compound	space group	method	result
La2Ni3Zn5	P-4m2	r2SCAN	mean Bader basin volume (La) 21.6 Å³; mean Bader basin volume (Ni) 15.8 Å³; mean Bader basin volume (Zn) 17.1 Å³
C<sub>28</sub>H<sub>32</sub>CdO<sub>9</sub>	C2, no. 5	r2SCAN+rVV10	mean Bader basin volume (Cd) 16.5 Å³; mean Bader basin volume (H) 5.5 Å³; mean Bader basin volume (C) 9.6 Å³; mean Bader basin volume (O) 17.3 Å³
NiInTeO6	P42nm	r2SCAN+U	mean Bader basin volume (Ni) 7.9 Å³; mean Bader basin volume (In) 11.1 Å³; mean Bader basin volume (Te) 8.7 Å³; mean Bader basin volume (O) 12.4 Å³
B2 HfCo	Pm-3m, no. 221	r2SCAN	mean Bader basin volume (Hf) 14.1 Å³; mean Bader basin volume (Co) 17.7 Å³
SrNi<sub>2</sub>In<sub>3</sub>	Cmcm, no. 63	r2SCAN	mean Bader basin volume (Sr) 21.0 Å³; mean Bader basin volume (Ni) 16.8 Å³; mean Bader basin volume (In) 24.1 Å³
C<sub>16</sub>H<sub>14</sub>O<sub>2</sub>S	P-1, no. 2	r2SCAN+rVV10	mean Bader basin volume (C) 10.4 Å³; mean Bader basin volume (H) 6.1 Å³; mean Bader basin volume (O) 16.8 Å³; mean Bader basin volume (S) 26.1 Å³
Mo2NiPd6	Fmmm	r2SCAN	mean Bader basin volume (Mo) 13.3 Å³; mean Bader basin volume (Ni) 11.4 Å³; mean Bader basin volume (Pd) 15.4 Å³
TaMn<sub>3</sub>	P3m1, no. 156	r2SCAN	mean Bader basin volume (Ta) 16.4 Å³; mean Bader basin volume (Mn) 13.2 Å³
GdY<sub>2</sub>Pd<sub>3</sub>In<sub>3</sub>	Amm2, no. 38	r2SCAN	mean Bader basin volume (Gd) 18.2 Å³; mean Bader basin volume (Y) 16.1 Å³; mean Bader basin volume (Pd) 25.1 Å³; mean Bader basin volume (In) 23.8 Å³
Ca<sub>7</sub>Sb<sub>3</sub>N<sub>2</sub>	Cmmm, no. 65	r2SCAN	mean Bader basin volume (Ca) 14.4 Å³; mean Bader basin volume (Sb) 50.3 Å³; mean Bader basin volume (N) 19.2 Å³
BaCuSb<sub>3</sub>	Cmcm, no. 63	r2SCAN+rVV10	mean Bader basin volume (Ba) 27.4 Å³; mean Bader basin volume (Cu) 16.9 Å³; mean Bader basin volume (Sb) 31.4 Å³
tetragonal NdAg2Si2	No. 139	r2SCAN	mean Bader basin volume (Nd) 20.0 Å³; mean Bader basin volume (Ag) 19.1 Å³; mean Bader basin volume (Si) 18.7 Å³
CaRhPN	P4/nmm	r2SCAN	mean Bader basin volume (Ca) 12.8 Å³; mean Bader basin volume (Rh) 16.5 Å³; mean Bader basin volume (P) 11.7 Å³; mean Bader basin volume (N) 18.6 Å³
Y<sub>4</sub>Pd<sub>15</sub>In	P4/mmm, no. 123	r2SCAN	mean Bader basin volume (Y) 13.2 Å³; mean Bader basin volume (Pd) 18.1 Å³; mean Bader basin volume (In) 14.8 Å³
BaZn2In2	I4/mmm	r2SCAN	mean Bader basin volume (Ba) 27.7 Å³; mean Bader basin volume (Zn) 21.9 Å³; mean Bader basin volume (In) 27.3 Å³
Mg<sub>4</sub>Ir<sub>7</sub>Sb<sub>6</sub>	Im-3m, no. 229	r2SCAN	mean Bader basin volume (Mg) 6.0 Å³; mean Bader basin volume (Ir) 22.6 Å³; mean Bader basin volume (Sb) 21.3 Å³
Mg<sub>6</sub>AuBi<sub>2</sub>	P-62m, no. 189	r2SCAN	mean Bader basin volume (Mg) 7.9 Å³; mean Bader basin volume (Au) 54.6 Å³; mean Bader basin volume (Bi) 54.1 Å³
CaY<sub>3</sub>Mg<sub>8</sub>	P3m1, no. 156	r2SCAN	mean Bader basin volume (Ca) 17.1 Å³; mean Bader basin volume (Y) 24.3 Å³; mean Bader basin volume (Mg) 26.8 Å³
GdCrBr<sub>6</sub>	C2, no. 5	r2SCAN+U+rVV10	mean Bader basin volume (Gd) 16.9 Å³; mean Bader basin volume (Cr) 10.2 Å³; mean Bader basin volume (Br) 36.3 Å³
Cs<sub>3</sub>RbAg<sub>2</sub>Sb<sub>2</sub>	Pm, no. 6	r2SCAN+rVV10	mean Bader basin volume (Cs) 40.6 Å³; mean Bader basin volume (Rb) 31.8 Å³; mean Bader basin volume (Ag) 33.3 Å³; mean Bader basin volume (Sb) 49.5 Å³
PdBe<sub>4</sub>Al	F-43m, no. 216	r2SCAN	mean Bader basin volume (Pd) 23.6 Å³; mean Bader basin volume (Be) 3.1 Å³; mean Bader basin volume (Al) 7.6 Å³
NaAgSnCl<sub>6</sub>	P-31c, no. 163	r2SCAN+rVV10	mean Bader basin volume (Na) 8.8 Å³; mean Bader basin volume (Ag) 19.6 Å³; mean Bader basin volume (Sn) 12.7 Å³; mean Bader basin volume (Cl) 29.8 Å³
MgNi<sub>4</sub>Au	F-43m, no. 216	r2SCAN	mean Bader basin volume (Mg) 5.3 Å³; mean Bader basin volume (Ni) 12.6 Å³; mean Bader basin volume (Au) 20.5 Å³
κ-Co<sub>3</sub>AlC	Pm-3m, no. 221	r2SCAN	mean Bader basin volume (Co) 12.2 Å³; mean Bader basin volume (Al) 7.2 Å³; mean Bader basin volume (C) 7.7 Å³
Tl4PbCl6	R-3c	r2SCAN+rVV10	mean Bader basin volume (Tl) 31.7 Å³; mean Bader basin volume (Pb) 22.1 Å³; mean Bader basin volume (Cl) 30.9 Å³
NbZnGa<sub>2</sub>	I-4m2, no. 119	r2SCAN	mean Bader basin volume (Nb) 15.8 Å³; mean Bader basin volume (Zn) 14.4 Å³; mean Bader basin volume (Ga) 16.1 Å³
Na<sub>2</sub>ZnO<sub>2</sub>	P2<sub>1</sub>/c, no. 14	r2SCAN	mean Bader basin volume (Na) 8.8 Å³; mean Bader basin volume (Zn) 11.4 Å³; mean Bader basin volume (O) 17.8 Å³
Li<sub>8</sub>CeS<sub>6</sub>	R-3, no. 148	r2SCAN	mean Bader basin volume (Li) 3.6 Å³; mean Bader basin volume (Ce) 18.0 Å³; mean Bader basin volume (S) 35.7 Å³
La<sub>2</sub>Pt<sub>6</sub>Sb	C2/m, no. 12	r2SCAN	mean Bader basin volume (La) 19.8 Å³; mean Bader basin volume (Pt) 20.6 Å³; mean Bader basin volume (Sb) 17.9 Å³
BaPd2Ge2	I4/mmm	r2SCAN	mean Bader basin volume (Ba) 26.4 Å³; mean Bader basin volume (Pd) 21.0 Å³; mean Bader basin volume (Ge) 21.5 Å³
Bi2AsP	R3m	r2SCAN+rVV10	mean Bader basin volume (Bi) 28.6 Å³; mean Bader basin volume (As) 27.3 Å³; mean Bader basin volume (P) 28.6 Å³
Co<sub>2</sub>TiIn	P4/mmm, no. 123	r2SCAN	mean Bader basin volume (Co) 15.0 Å³; mean Bader basin volume (Ti) 9.6 Å³; mean Bader basin volume (In) 17.4 Å³